Computed values

formula	symmetry	method	remark	net moment per formula unit [μB]
cotunnite-type PbBr2	-	optB86b-vdW	-	0.00
Sc3In3(NO3)2F16	P-1, no. 2	r2SCAN	-	0.00
FePO4	P6422	LDA	not the ground state	5.00
yttrium zirconium aluminum silicide Y5ZrAl3Si6	Imm2, no. 44	r2SCAN	-	0.00